Simulation summary

Within r²SCAN+rVV10, Ag(001) on top of LiYF$_4$(112) (scheelite structure) is found to have an interfacial separation of 2.28 Å.